Crystal & Symmetry & System & Theory & Static k value \\
\hline
hexagonal AlInO₃ & P6₃/mmc, hexagonal & under 6 GPa pressure & DFT (PBE) & 10 \\